We ran PBEsol+DMFT on Pb2NbTaO6 (space group P4/mmm) and found that its Sommerfeld parameter γ is 12.92 mJ/(mol K²).
We ran PBEsol+DMFT on TaCoS2 (space group P21/c, #14) (external pressure of 6 GPa) and found that its Sommerfeld parameter γ is 10.160 mJ/(mol K²).
When ZrTa2NbB4 (space group Pmm2, #25) is calculated with PBEsol+DMFT, the Sommerfeld parameter γ is 4.776 mJ/(mol K²).
We ran PBEsol+DMFT on VP2 (space group C2/m) (+0.8% uniaxial strain along [001]) and found that its Sommerfeld parameter γ is 1.047 mJ/(mol K²).
We ran PBEsol+DMFT on Hf2Ni2Zn3 (space group C2/m, #12) and found that its Sommerfeld parameter γ is 11.172 mJ/(mol K²).
When CuC2N2S2 (space group P-1, #2) is calculated with PBEsol+DMFT, the Sommerfeld parameter γ is 6.594 mJ/(mol K²).
We ran PBEsol+DMFT on the (001) surface of CoCrP2 (space group P21/m) (11.6 Å film) and found that its Sommerfeld parameter γ is 14.376 mJ/(mol K²).
When VFe2S4 (space group Cm) is calculated with PBEsol+DMFT (remark: doubtful: the result may owe much to the strain of another method's geometry), the Sommerfeld parameter γ is 19.789 mJ/(mol K²).
When NiAuIn4 (space group P4/mmm, #123) is calculated with PBEsol+DMFT, the Sommerfeld parameter γ is 5.298 mJ/(mol K²).
We ran PBEsol+DMFT on Zr2TiC2 (space group P4/mbm) and found that its Sommerfeld parameter γ is 12.870 mJ/(mol K²).
We ran PBEsol+DMFT on the (10-10) face of MgLaPd2Ge2 (space group P-3m1, #164) (3.7 Å thick) and found that its Sommerfeld parameter γ is 6.828 mJ/(mol K²).
We ran PBEsol+DMFT on V2Pt2Se5Te3 (space group P3m1, #156) (in the unit cell of Ta2Pt2Se5Te3) and found that its Sommerfeld parameter γ is 72.89 mJ/(mol K²).
We ran PBEsol+DMFT on VReS4 (space group Cm, #8) (external pressure of 4 GPa) and found that its Sommerfeld parameter γ is 6.288 mJ/(mol K²).
When MgPd5 (space group Cmmm, #65) is calculated with PBEsol+DMFT, the Sommerfeld parameter γ is 10.632 mJ/(mol K²).
We ran PBEsol+DMFT on Ta2Fe (space group P-3m1, #164) (external pressure of 2.5 GPa) and found that its Sommerfeld parameter γ is 6.099 mJ/(mol K²).
When Co3PtNi2 (space group P2/m, #10) is calculated with PBEsol+DMFT, the Sommerfeld parameter γ is 112.56 mJ/(mol K²).
When LaTi2B2 (space group I4/mmm, #139) is calculated with PBEsol+DMFT, the Sommerfeld parameter γ is 12.065 mJ/(mol K²).
We ran PBEsol+DMFT on D022 VPt3 (-3% axial strain along [001] at fixed cross-section) and found that its Sommerfeld parameter γ is 14.276 mJ/(mol K²).
We ran PBEsol+DMFT on Cr3Sn (space group Pm-3n, #223) and found that its Sommerfeld parameter γ is 13.004 mJ/(mol K²).
When Y3PdLi2 (space group P4/mmm) is calculated with PBEsol+DMFT, the Sommerfeld parameter γ is 13.464 mJ/(mol K²).
When La2CoRu2Ni (space group C2/m, #12) (in the unit cell of La2IrRu2Ni) is calculated with PBEsol+DMFT, the Sommerfeld parameter γ is 25.338 mJ/(mol K²).
We ran PBEsol+DMFT on YNi2Ga (space group R-3m, #166) and found that its Sommerfeld parameter γ is 6.640 mJ/(mol K²).
We ran PBEsol+DMFT on NbWC2 (space group Pmm2, #25) (superlattice period 1 + 1) and found that its Sommerfeld parameter γ is 6.544 mJ/(mol K²).
When CsCl-type CoSi is calculated with PBEsol+DMFT, the Sommerfeld parameter γ is 6.510 mJ/(mol K²). Experimentally, CoSi (P213) has a Sommerfeld coefficient of 1.3 mJ/(mol K²).